Computed values

* TiRuSn [Pnma], 119Sn Mössbauer spectrum: DFT-r2SCAN Sn isomer shift relative to CaSnO3 or SnO2 1.44 mm/s, electric quadrupole splitting at the tin nucleus -0.94 mm/s, principal component of the electric field gradient at the tin site 11.3 ×10²¹ V/m², asymmetry parameter η of the Sn EFG tensor 0.07
* NbOICl2 [C2]: r2SCAN+rVV10 energy above the convex hull 3 meV/atom, cohesive energy 4.46 eV per atom, density 3.91 g cm⁻³, formation energy with SOC -1.718 eV per atom
* Sc3Fe3Si2B [P-62m]: DFT-r2SCAN average volume per atom 14.7 A^3/atom
* V12ZnHg3N2 [I4mm]: DFT-r2SCAN average volume per atom 13.3 A^3/atom
* Cu2HgSiSeS3 [Cm]: DFT-r2SCAN single-crystal elastic constant C44 38.2 GPa, single-crystal elastic constant C55 37.4 GPa, single-crystal elastic constant C66 18.6 GPa, single-crystal elastic constant C15 -1.3 GPa, single-crystal elastic constant C25 -0.1 GPa, single-crystal elastic constant C35 -0.8 GPa
* HfMnRuAl [F-43m]: DFT-r2SCAN minimum Hf–Mn interatomic distance 2.73 Å, minimum Hf–Ru interatomic distance 2.73 Å, minimum Mn–Al interatomic distance 2.73 Å
* SrCuAs [P6_3/mmc]: r2SCAN with spin–orbit coupling (remark: The undoped crystal's own electrons and holes change the coefficient by 10 μV/K or more up to 10¹⁹ per cm³ at 300 K, up to 10¹⁹ at 600 K and up to 10²⁰ at 900 K, and the second set's often at heavier doping and lower temperature too. Those values hang on the gap, and on giving electrons and holes the same relaxation time. r2SCAN usually makes a gap too narrow. HSE06 gives these bands a gap of 0.49 eV) intrinsic Seebeck coefficient at 300 K with DOS scattering 128 μV K⁻¹, intrinsic Seebeck coefficient at 600 K with DOS scattering 116 μV K⁻¹, intrinsic Seebeck coefficient at 900 K with DOS scattering 106 μV K⁻¹
* TlSmP2Se6 [P2_1]: r2SCAN+rVV10 single-crystal elastic constant C46 2.3 GPa
* olivine-type NaGdGeO4, for T = 600 K: DFT-r2SCAN phononic part of the thermal conductivity 2.1 W m-1 K-1, lattice thermal conductivity κ_pure of isotopically pure material 2.1 W m-1 K-1, κ_L at 100 nm grain size 1.7 W m-1 K-1, lattice thermal diffusivity 0.76 mm²/s, C_V per unit volume 2.71 MJ/(m³ K), anharmonic phonon linewidth as a percentage of phonon frequency (weighted by heat capacity) 5.2
* TaNi6Sn [P4/mmm], constrained to the TaPt6Sn lattice: HISS calculated bandgap energy 0.00 eV
* TlAg3ZrSe4 [P-43m]: r2SCAN+rVV10 minimum Zr–Se interatomic distance 2.53 Å, minimum Ag–Se interatomic distance 2.71 Å, minimum Tl–Se interatomic distance 3.03 Å
* Ti6CS2 [C2/m]: DFT-r2SCAN single-crystal elastic constant C11 191 GPa, single-crystal elastic constant C12 125 GPa, single-crystal elastic constant C13 118 GPa, single-crystal elastic constant C22 293 GPa, single-crystal elastic constant C23 104 GPa, single-crystal elastic constant C33 282 GPa
* Sc3IrO7 [C222_1]: DFT-r2SCAN asymptotic Curie temperature -135 K
* Sc2IrGa [P4/mmm]: DFT-r2SCAN ħω_p 3.85 eV, √⟨v_F²⟩ 4.89 ×10⁵ m/s, λ × ρ_0 17.4 ×10⁻¹⁶ Ω m², lowest free-carrier plasma energy 3.19 eV, ω_p,max 4.13 eV, electrical resistivity times electron mean free path (ρ·λ) for transport along the best axis 14.5 ×10⁻¹⁶ Ω m²
* Sc5SbTe4 [I4/m]: DFT-r2SCAN signed spin polarisation of the current (majority +, minority −) 0.00 %, ω_p,min over all directions 4.11 eV, ħω_p (largest principal component) 4.53 eV, ρλ figure of merit 14.3 10⁻¹⁶ Ω m², product of bulk resistivity and mean free path along the most favourable axis 13.2 10⁻¹⁶ Ω m², ρλ along the worst axis 14.9 10⁻¹⁶ Ω m²
* AlAs0.255Sb0.745 [F-43m], configurationally random alloy: DFT-HSE06 calculated band gap with SOC 1.56 eV, calculated min. direct E_g (sampled k-points) 3.00 eV, calculated band gap bowing parameter 0.67 eV